orthorhombic YMgCo₂ (Pmma, orthorhombic) was studied in DFT-PBEsol, where its density equals 5.48 g/cc, its formation energy ΔEcp relative to the most competing phases equals 32 meV atom⁻¹ and its DOS(EF) equals 1.02 per eV per atom.

FrCrVF6 (Imma) was studied in r²SCAN+U, where its enthalpy of formation equals -3.1 eV per atom.